Computed values

[r2SCAN+rVV10] WSe2 (space group P-6m2): effective mass of electrons = 0.58 m_0
[mBEEF] Mg2GaBiO6 (space group R3) (remark: doubtful: the cell isn't fully relaxed): effective mass of electrons = 0.38 m_0
[HSE06] MgAl2O4 (space group Cmce, #64): effective mass of electrons = 0.37 m_0
[r2SCAN+rVV10] C10H16N2O9S3 (space group P-1): effective mass of electrons = 17.00 m_0